Al₂BaSr (Amm2) / r²SCAN / colour CIELAB (L*) 70 / colour CIELAB (a*) -1 / colour CIELAB (b*) 1 / colour CIELAB (C*) 1
CuInSr₂ (Amm2) / r²SCAN / colour CIELAB (L*) 78 / colour CIELAB (a*) -3 / colour CIELAB (b*) 4 / colour CIELAB (C*) 5
AlIr₂LaY (Imm2) / r²SCAN / colour CIELAB (L*) 72 / colour CIELAB (a*) 6 / colour CIELAB (b*) 0.00 / colour CIELAB (C*) 6
Ta2Ni3Rh3 (Pmmm) / r²SCAN / colour CIELAB (L*) 83 / colour CIELAB (a*) -2 / colour CIELAB (b*) 1 / colour CIELAB (C*) 2
Al₉CaSr₂ (R-3m) / r²SCAN / colour CIELAB (L*) 85 / colour CIELAB (a*) 0.00 / colour CIELAB (b*) 0.00 / colour CIELAB (C*) 0.00
Au₃RuSc₄ (P4/mmm) / r²SCAN / colour CIELAB (L*) 71 / colour CIELAB (a*) -1 / colour CIELAB (b*) 9 / colour CIELAB (C*) 9
BNNb₂ (Cmcm) / r²SCAN / colour CIELAB (L*) 74 / colour CIELAB (a*) 3 / colour CIELAB (b*) 1 / colour CIELAB (C*) 3
Au₂Mg₈Ni (C2/m) / r²SCAN / colour CIELAB (L*) 90 / colour CIELAB (a*) -3 / colour CIELAB (b*) 2 / colour CIELAB (C*) 4